Computed values

[r2SCAN] PdSb2O6 (P4_2/mnm): sizes of spin moments (with spin-orbit coupling, Pd) = 1.26 μB
[r2SCAN] Ni3Yb (R-3m): sizes of spin moments (with spin-orbit coupling, Yb) = 0.25 μB, net spin moment (with spin-orbit coupling) = 1.29 μB per formula unit
[r2SCAN+U] Rb2NpI4Br2 (C2/m): sizes of spin moments (with spin-orbit coupling, Np) = 2.89 μB
[r2SCAN+rVV10] PaSc2Rb2S6 (C2/m): sizes of spin moments (with spin-orbit coupling, Pa) = 0.78 μB, net spin moment (with spin-orbit coupling) = 0.93 μB per formula unit
[r2SCAN] Pt2CoGe (Fmmm): sizes of spin moments (with spin-orbit coupling, Co) = 1.70 μB
[r2SCAN+rVV10] UCeBa2S6 (P2_1/c): sizes of spin moments (with spin-orbit coupling, Ce) = 0.90 μB, sizes of spin moments (with spin-orbit coupling, U) = 1.11 μB
[r2SCAN] Cu2TlRb2F7 (I4/mmm): sizes of spin moments (with spin-orbit coupling, Cu) = 0.75 μB
[r2SCAN+rVV10] Ce5LiTe8 (C2): sizes of spin moments (with spin-orbit coupling, Ce) = 1.03 μB, net spin moment (with spin-orbit coupling) = 0.99 μB per formula unit
[r2SCAN+U] CrGa2SbO8 (Cmmm): sizes of spin moments (with spin-orbit coupling, Cr) = 1.12 μB
[r2SCAN] TiNp2Tl3S6 (C2/m): sizes of spin moments (with spin-orbit coupling, Np) = 3.43 μB, sizes of spin moments (with spin-orbit coupling, Ti) = 0.92 μB, net spin moment (with spin-orbit coupling) = 8.73 μB per formula unit
[r2SCAN+rVV10] PuY3Rb3Te8 (R-3m): sizes of spin moments (with spin-orbit coupling, Pu) = 4.38 μB
[r2SCAN] PdIrFe (P4/nmm): sizes of spin moments (with spin-orbit coupling, Fe) = 3.24 μB
[r2SCAN] L21 InTiAu2: sizes of spin moments (with spin-orbit coupling, Ti) = 0.53 μB
[r2SCAN] Cu2InIrO6 (C2/c): sizes of spin moments (with spin-orbit coupling, Cu) = 0.40 μB
[r2SCAN] Co5Hf (Cmmm): sizes of spin moments (with spin-orbit coupling, Hf) = 0.28 μB, net spin moment (with spin-orbit coupling) = 6.93 μB per formula unit
[r2SCAN] AuCo4Hf (F-43m): sizes of spin moments (with spin-orbit coupling, Hf) = 0.36 μB, sizes of spin moments (with spin-orbit coupling, Co) = 1.76 μB, net spin moment (with spin-orbit coupling) = 5.94 μB per formula unit
[r2SCAN+rVV10] Np2CrTl3Te6 (C2/m): sizes of spin moments (with spin-orbit coupling, Cr) = 3.44 μB, sizes of spin moments (with spin-orbit coupling, Np) = 3.63 μB, net spin moment (with spin-orbit coupling) = 10.78 μB per formula unit
[r2SCAN+rVV10] VCr2Te6 (C2/m): sizes of spin moments (with spin-orbit coupling, Cr) = 3.00 μB, sizes of spin moments (with spin-orbit coupling, V) = 1.50 μB, sizes of spin moments (with spin-orbit coupling, Te) = 0.16 μB
[r2SCAN] AuPd6Fe (P4/mmm): sizes of spin moments (with spin-orbit coupling, Fe) = 3.56 μB, net spin moment (with spin-orbit coupling) = 5.19 μB per formula unit
[r2SCAN] ScNiPt2 (P4/mmm): sizes of spin moments (with spin-orbit coupling, Ni) = 0.61 μB, net spin moment (with spin-orbit coupling) = 0.64 μB per formula unit
[r2SCAN] Pt15Mn4Ta (P4/mmm): sizes of spin moments (with spin-orbit coupling, Mn) = 4.09 μB, net spin moment (with spin-orbit coupling) = 18.55 μB per formula unit
[r2SCAN] Co2La5Sb (I4/mcm): sizes of spin moments (with spin-orbit coupling, Co) = 1.19 μB
[r2SCAN] CeIr2B2C (I4/mmm): sizes of spin moments (with spin-orbit coupling, Ce) = 0.40 μB
[r2SCAN+rVV10] Cs2CeAcS4 (P2/m): sizes of spin moments (with spin-orbit coupling, Ce) = 0.99 μB, net spin moment (with spin-orbit coupling) = 0.99 μB per formula unit
[r2SCAN+U] V5WP6O24 (P1): sizes of spin moments (with spin-orbit coupling, W) = 0.41 μB, net spin moment (with spin-orbit coupling) = 1.04 μB per formula unit
[r2SCAN] Rh6Ni5W (C2/m): sizes of spin moments (with spin-orbit coupling, W) = 0.18 μB, sizes of spin moments (with spin-orbit coupling, Rh) = 0.49 μB, net spin moment (with spin-orbit coupling) = 6.41 μB per formula unit
[r2SCAN] AmB4O8 (C2/c): sizes of spin moments (with spin-orbit coupling, Am) = 4.64 μB, net spin moment (with spin-orbit coupling) = 4.86 μB per formula unit
[r2SCAN] UTh2La3N6 (C2/m): sizes of spin moments (with spin-orbit coupling, U) = 0.67 μB
[r2SCAN] Zn3Cr4Hf2C3 (C2/c): sizes of spin moments (with spin-orbit coupling, Cr) = 1.49 μB
[r2SCAN] SnP3O9 (P-6c2): sizes of spin moments (with spin-orbit coupling, Sn) = 0.17 μB
[r2SCAN] PdAgTl2F6 (I4/m): sizes of spin moments (with spin-orbit coupling, Pd) = 0.81 μB, net spin moment (with spin-orbit coupling) = 1.00 μB per formula unit
[r2SCAN] Ta2CuO6 (P-1): sizes of spin moments (with spin-orbit coupling, Cu) = 0.69 μB